## γ-HMnO2 [P21/c]
PBE+U results
remark: not the ground state
magnetic moment per formula unit: 4.0 μB

## MnPtNi2 [R-3m]
DFT (LDA) results
remark: not the ground state
magnetic moment per formula unit: 2.48 μB